monoclinic Sr2Pd2Si in C2/c, no. 15 by r2SCAN => plasma frequency 2.67 eV, rms Fermi velocity 3.41 ×10⁵ m/s, resistivity times mean free path 25.9 ×10⁻¹⁶ Ω m², lowest plasma frequency 1.71 eV, highest plasma frequency 3.91 eV, resistivity times mean free path along best axis 13.4 ×10⁻¹⁶ Ω m²
orthorhombic Sc2Ni3Pt3 in Pmmm, no. 47 by r2SCAN => plasma frequency 3.48 eV, rms Fermi velocity 3.50 ×10⁵ m/s, resistivity times mean free path 17.6 ×10⁻¹⁶ Ω m², lowest plasma frequency 2.91 eV, highest plasma frequency 3.80 eV, resistivity times mean free path along best axis 15.5 ×10⁻¹⁶ Ω m²
orthorhombic CaIrCu in Imma, no. 74 by r2SCAN => plasma frequency 4.19 eV, rms Fermi velocity 4.41 ×10⁵ m/s, resistivity times mean free path 13.9 ×10⁻¹⁶ Ω m², lowest plasma frequency 3.03 eV, highest plasma frequency 5.59 eV, resistivity times mean free path along best axis 8.67 ×10⁻¹⁶ Ω m²
trigonal La2Pd6Zn in P-3m1, no. 164 by r2SCAN => plasma frequency 3.78 eV, rms Fermi velocity 6.29 ×10⁵ m/s, resistivity times mean free path 22.4 ×10⁻¹⁶ Ω m², lowest plasma frequency 3.13 eV, highest plasma frequency 4.83 eV, resistivity times mean free path along best axis 13.6 ×10⁻¹⁶ Ω m²
tetragonal Ti2Ga3 in P4/m, no. 83 by r2SCAN => plasma frequency 3.59 eV, rms Fermi velocity 3.87 ×10⁵ m/s, resistivity times mean free path 15.8 ×10⁻¹⁶ Ω m², lowest plasma frequency 2.93 eV, highest plasma frequency 3.88 eV, resistivity times mean free path along best axis 14.5 ×10⁻¹⁶ Ω m²
tetragonal HfTcSn in I4/mmm, no. 139 by r2SCAN => plasma frequency 2.18 eV, rms Fermi velocity 2.99 ×10⁵ m/s, resistivity times mean free path 35.3 ×10⁻¹⁶ Ω m², lowest plasma frequency 1.05 eV, highest plasma frequency 2.57 eV, resistivity times mean free path along best axis 26.4 ×10⁻¹⁶ Ω m²
Ti2Nb5Rh in Pbam by r2SCAN => plasma frequency 4.99 eV, rms Fermi velocity 3.70 ×10⁵ m/s, resistivity times mean free path 7.80 ×10⁻¹⁶ Ω m², lowest plasma frequency 3.58 eV, highest plasma frequency 5.87 eV, resistivity times mean free path along best axis 5.55 ×10⁻¹⁶ Ω m²
rhombohedral Hf4Co2IrCu in R-3m, no. 166 by r2SCAN => plasma frequency 2.99 eV, rms Fermi velocity 4.04 ×10⁵ m/s, resistivity times mean free path 23.4 ×10⁻¹⁶ Ω m², lowest plasma frequency 2.92 eV, highest plasma frequency 3.12 eV, resistivity times mean free path along best axis 21.2 ×10⁻¹⁶ Ω m²
rhombohedral BaPdAu2 in R-3m, no. 166 by r2SCAN => plasma frequency 5.11 eV, rms Fermi velocity 7.12 ×10⁵ m/s, resistivity times mean free path 14.3 ×10⁻¹⁶ Ω m², lowest plasma frequency 2.57 eV, highest plasma frequency 5.99 eV, resistivity times mean free path along best axis 10.8 ×10⁻¹⁶ Ω m²
tetragonal YMg2GeN in P4/mmm, no. 123 by r2SCAN => plasma frequency 0.93 eV, rms Fermi velocity 4.31 ×10⁵ m/s, resistivity times mean free path 276 ×10⁻¹⁶ Ω m², lowest plasma frequency 0.30 eV, highest plasma frequency 1.12 eV, resistivity times mean free path along best axis 196 ×10⁻¹⁶ Ω m²
tetragonal Mg3InTe4 in I-42m, no. 121 by r2SCAN+rVV10 => plasma frequency 1.81 eV, rms Fermi velocity 3.19 ×10⁵ m/s, resistivity times mean free path 49.6 ×10⁻¹⁶ Ω m², lowest plasma frequency 0.59 eV, highest plasma frequency 2.17 eV, resistivity times mean free path along best axis 34.9 ×10⁻¹⁶ Ω m²
rhombohedral SrCuF6 in R-3m, no. 166 by r2SCAN => plasma frequency 1.69 eV, rms Fermi velocity 2.10 ×10⁵ m/s, resistivity times mean free path 37.0 ×10⁻¹⁶ Ω m², lowest plasma frequency 1.42 eV, highest plasma frequency 2.13 eV, resistivity times mean free path along best axis 24.6 ×10⁻¹⁶ Ω m²
orthorhombic La8InAl2 in Immm, no. 71 by r2SCAN => plasma frequency 2.32 eV, rms Fermi velocity 2.54 ×10⁵ m/s, resistivity times mean free path 24.7 ×10⁻¹⁶ Ω m², lowest plasma frequency 2.25 eV, highest plasma frequency 2.43 eV, resistivity times mean free path along best axis 22.6 ×10⁻¹⁶ Ω m²
tetragonal AgAu14Al in P4/mmm, no. 123 by r2SCAN => plasma frequency 6.98 eV, rms Fermi velocity 10.8 ×10⁵ m/s, resistivity times mean free path 11.3 ×10⁻¹⁶ Ω m², lowest plasma frequency 6.88 eV, highest plasma frequency 7.03 eV, resistivity times mean free path along best axis 11.3 ×10⁻¹⁶ Ω m²
monoclinic Sr5RhAg in P2_1/m, no. 11 by r2SCAN => plasma frequency 1.87 eV, rms Fermi velocity 3.23 ×10⁵ m/s, resistivity times mean free path 48.5 ×10⁻¹⁶ Ω m², lowest plasma frequency 1.57 eV, highest plasma frequency 2.04 eV, resistivity times mean free path along best axis 41.2 ×10⁻¹⁶ Ω m²
CrCo2Rh in I-4m2 by r2SCAN => plasma frequency 4.92 eV, rms Fermi velocity 4.00 ×10⁵ m/s, resistivity times mean free path 8.80 ×10⁻¹⁶ Ω m², lowest plasma frequency 4.58 eV, highest plasma frequency 5.55 eV, resistivity times mean free path along best axis 7.22 ×10⁻¹⁶ Ω m²